Calculated properties

PBEsol+DMFT predicts that Ir2CoAl4 (R-3m) has an electronic heat capacity coefficient γ of 11.844 mJ/(mol K²).